Calculated properties

r2SCAN+rVV10 run on glassy ZrSrOx (Zr:Sr = 60:40) (remark: a learned potential made the glass) finished: mean Born charge (O) = -2.43 e, mean Born charge (Sr) = 2.54 e, mean Born charge (Zr) = 4.79 e
r2SCAN meta-GGA run on Mg₂Sb [C2/m, monoclinic] finished: absorption of a small sphere in water (400 to 700 nm) = 13 μm²/μm³, absorption of a small sphere in water (700 to 1350 nm) = 8.7 μm²/μm³
r2SCAN+rVV10 with HSE06 band edges run on Cu₂In₂Te₃S [C2, monoclinic], indium vacancy (VIn), in the growth that favours it most finished: formation energy with Fermi level at valence band top (charge 0) = 2.17 eV, formation energy with Fermi level at valence band top (charge -1) = 2.20 eV, formation energy with Fermi level at valence band top (charge -2) = 2.54 eV, formation energy with Fermi level at valence band top (charge -3) = 3.19 eV
r2SCAN meta-GGA run on Cu2MgSiTeSe3 [Pmn21], (010) surface finished: surface energy = 0.19 J/m²
r2SCAN+rVV10 with HSE06 band edges run on C2/m Al2O3(100) on F-43m SiGe(110) finished: valence offset (film less substrate) = -3.60 eV, conduction offset (film less substrate) = 2.03 eV
r2SCAN meta-GGA run on Mo₃NiPtN [P2₁3, cubic] finished: permittivity at 633 nm (ε1) = 2.5, permittivity at 633 nm (ε2) = 41
r2SCAN meta-GGA run on PbAlIrO₆ [P3̄1c, trigonal] finished: states at the Fermi level = 0.085 per eV per atom
r2SCAN+U+rVV10 run on Cr(NH₃)₄(OH)Cl₂·2H₂O [P1̄, triclinic] finished: energy above hull = 6 meV/atom, density = 1.74 g/cm³
vdW-DF-C09 run on Ti₇Mn₂ [C2/m, monoclinic] (remark: doubtful: it includes the strain energy of another functional's geometry) finished: energy of formation = -0.15 eV per atom
band alignment (HSE06, as a correction to r2SCAN) run on calcium ferrite-type CaAl2O4 [Pnma], (101) surface, against: GaN (remark: about 3.9 eV less on a face of like energy) finished: barrier for holes from GaN by HSE06 = 2.16 eV
r2SCAN meta-GGA run on Ba2Pt4In3Bi [P-4m2] finished: states at the Fermi level per eV per atom of its element (Ba 5d) = 0.31, states at the Fermi level per eV per atom of its element (Pt 5d) = 0.20, states at the Fermi level per eV per atom of its element (In 5s) = 0.084, states at the Fermi level per eV per atom of its element (In 5p) = 0.40, states at the Fermi level per eV per atom of its element (Bi 6s) = 0.034, states at the Fermi level per eV per atom of its element (Bi 6p) = 0.33
r2SCAN meta-GGA run on Li₂ZnS₂ [P3m1, trigonal] finished: distance to the next valence band = 0.04 eV